Experimentally, Na2H2P2O6(H2O)6 (monoclinic) has a density of 1.849 g/cm³. r2SCAN+rVV10 gives Na₂H₂P₂O₆·6H₂O (space group No. 15) a ΔE_hull of 22 meV per atom, a cohesive energy E_c of 3.99 eV per atom and a ρ of 1.95 g/cc.
r2SCAN meta-GGA gives Fr2TaTe3O12 (space group R-3m) a net magnetization of 0.00 μB per atom.
HSE06 hybrid DFT predicts that Li₂Ga₂Se₃Te (space group No. 5) has an average distance from the Li site to its 4 nearest neighbors of 2.606 Å.
r2SCAN+rVV10 predicts that HfRh4In3 (space group P4/mmm) has a ρ of 11.85 g/cc, a ΔE vs. competing phases of 3 meV per atom, a cohesive energy E_c of 5.45 eV per atom and a Fermi-level density of states of 0.41 per eV per atom.
WC predicts that L12 PdCu₃ (space group No. 221) (ε_[111] = -3%, uniaxial) has an electronic DOS in a window of about ±0.2 eV centered on the Fermi energy of 0.345 states/eV per atom, a mean magnitude of the group velocity on the Fermi surface of 7.133 10⁵ m/s, an energy difference ΔE with respect to the unstrained lattice of 7.790 meV per atom and an axial stress under uniaxial loading (tensile positive) of -6.834 GPa.
HSE06+SOC gives RbSb₂Se₄ (space group No. 2) a largest principal value of the undoped σ/τ tensor at 900 K of 0.0010 ×10¹⁸ per Ω m s, an undoped electrical conductivity normalised by relaxation time τ (second principal axis, 900 K) of 0.00050 ×10¹⁸ per Ω m s and a σ/τ (no doping, third principal direction, T = 900 K) of 0.00021 ×10¹⁸ per Ω m s.
HSE06 hybrid DFT predicts that cesium cadmium zinc fluoride (Cs₂CdZnF₆) (space group No. 123) (P4/mmm ordering, 33% unlike pairs) has a calculated band gap E_g of 5.48 eV.
r2SCAN+rVV10 predicts that C₁₂H₁₄Cl₂O₄ (space group No. 15) has a splitting of the top two valence bands of 0.00 eV.